Calculated properties

Y3Rh2Sn7 (Cmmm); r²SCAN; heat of formation: -0.6 eV/atom
MgAsP (I212121), 1 + 1 superlattice; LDA (remark: doubtful: it includes the strain energy of another functional's geometry); heat of formation: -0.3 eV/atom
cubic scandium trihydride; HSE06+SOC; Seebeck coefficient α at 300 K without doping: -8 μV K⁻¹; Seebeck coefficient α at 600 K without doping: -13 μV K⁻¹; Seebeck coefficient α at 900 K without doping: -17 μV K⁻¹
AgGaSeS (Pmm2), 3/3 superlattice; HSE06; mean separation ⟨d⟩ between sulfur and its 4 closest neighbors: 2.443 Å
rock-salt lithium fluoride; PBE+D3; bulk modulus B0: 75 GPa; vs measured: bulk modulus 66.7 GPa (length change)
Zr2SiGe3 (Amm2); r²SCAN; average volume per atom: 18 Å^3/atom
Hf3SiC2 (P63/mmc), (0001) surface; r²SCAN; γ_surf: 2.5 J m-2
tetragonal BaCu2O2(001) on tetragonal AgLaOS(001); r2SCAN+rVV10; ideal work of separation: 1.81 J m-2; minimum distance across the interface d_min: 2.12 Å; interface dipole: -1.48 eV
Rb3AcV2O8 (P-3m1); HSE06; calculated Eg (direct): 5.20 eV; calculated electronic band gap Eg with SOC included: 5.12 eV; calculated minimum direct band gap with spin-orbit coupling: 5.12 eV
thiospinel CuFeCr4S8, evaluated at temperature T = 300 K; r²SCAN; lattice thermal conductivity: 14 W/(m·K); kL (no isotope scattering): 14 W/(m·K); κL at 100 nm grain size: 6.3 W/(m·K); thermal diffusivity of the lattice: 6.6 mm²/s; volumetric heat capacity at constant volume: 2.11 MJ/(m³ K); heat-capacity-weighted anharmonic linewidth-to-frequency ratio in percent: 0.71
FeGe2F6 (C2/c); r2SCAN+U+rVV10; Weiss temperature: -3.3 K
Bi14O16(SeO4)5 (C2); r²SCAN; average volume per atom: 15 Å^3/atom